| compound | symmetry | case | functional | remark | largest local spin magnetic moment μ_spin [Bohr magnetons] |
|---|---|---|---|---|---|
| trigonal LiCrAsBr | #156 | - | PBEsol+U | - | 3.686 |
| orthorhombic FeSbO4 | #22 | +1.6% biaxial strain in the (100) plane | PBE+U | - | 4.225 |
| hexagonal LaCeCl6 | #174 | - | PBEsol | - | 0.946 |
| rhombohedral MnBi2Te4 | #166 | freestanding sheet, 2 layers | vdW-DF-cx | - | 4.333 |
| trigonal Li2MgV3O8 | #159 | - | r²SCAN | - | 1.000 |
| orthorhombic VSe | #63 | - | WC | - | 2.252 |
| tetragonal CoSbO4 | #119 | +1.6% biaxial strain in the (100) plane | PBE | doubtful | 0.935 |
| monoclinic RbKMnF5 | #12 | - | r²SCAN | - | 3.760 |